| formula | space group | system | method | formation energy with Fermi level at valence band top (charge +2) [eV] | formation energy with Fermi level at valence band top (charge +1) [eV] | formation energy with Fermi level at valence band top (charge 0) [eV] | formation energy with Fermi level at valence band top (charge -1) [eV] | formation energy with Fermi level at valence band top (charge -2) [eV] |
|---|---|---|---|---|---|---|---|---|
| diamond cubic Si | Fd-3m | interstitial Ru, in the growth that favours it most | r2SCAN with HSE06 band edges | 3.09 | 3.04 | 3.31 | 4.38 | 5.84 |